Simulation summary

Crystal	Space group	Method	Remark	Result
Pb8BeMn8O11(BO3)7	P1	r2SCAN+U	-	cell volume 691.6 Å³; number of atoms in the cell 56
ordered Mg0.25Cd0.25Zn0.5O	I-42m	DFT-r2SCAN	-	volume of the conventional unit cell 204.5 Å³; number of atoms in the cell 16
Mg6Sn2Si (magnesium tin silicide)	Immm	DFT-r2SCAN	-	unit-cell volume (18 atoms) 435.6 Å³; volume per atom 24.20 Å³
Zr3N3ICl3	P-1	r2SCAN+rVV10	-	unit cell volume (20 atoms) 441.4 Å³; volume per atom 22.07 Å³
NiIr3Sb8 (nickel iridium antimonide)	P2/m	DFT-r2SCAN	-	unit cell volume 268.6 Å³; number of formula units Z 1
tetragonal YSi2	-	r2SCAN+D3(BJ)	-	volume of the unit cell 226.1 Å³; number of formula units Z 4
intermetallic SrMgAg2	R-3m	BEEF-vdW	-	unit cell volume (hexagonal axes, 12 atoms) 326.4 Å³
tetradymite-type Bi2Se2Te	-	HSE06+D3(BJ)	-	cell volume (hexagonal axes) 433.1 Å³; number of atoms in the cell 15
WNb2AlC2 (tungsten niobium aluminum carbide)	P3m1	DFT-PBEsol	-	volume of the conventional unit cell 154.5 Å³; number of atoms in the cell 12
P2S3	Pnma	PBE+D3(BJ)	-	unit-cell volume 385.5 Å³; number of atoms in the cell 20; volume per atom 19.28 Å³
Sb4S3Te3	Cm	rev-vdW-DF2	-	conventional cell volume 565.2 Å³; number of atoms in the cell 20
RbZnInBr6 (rubidium zinc indium bromide)	P312	B3PW91	-	conventional cell volume 328.2 Å³; number of formula units Z 1
Na2Pt3Se4 (sodium platinum selenide)	Fmmm	PET-OMat-S (machine-learned potential)	doubtful: it relaxed to a cell whose proportions differ from the given one's by over 8%	unit cell volume (Z = 4) 848.1 Å³; volume per atom 23.56 Å³
Hf8GaN4 (hafnium gallium nitride)	I4/m	DFT-r2SCAN	-	conventional cell volume (26 atoms) 399.3 Å³
In2NAs	R3m	MACE-MPA-0 (machine-learned potential)	-	cell volume V (hexagonal axes) 536.2 Å³; number of formula units Z 6; volume per atom 22.34 Å³
2H-YCuO2	P63/mmc	DFT-PBEsol	-	cell volume V 120.2 Å³; number of atoms in the cell 8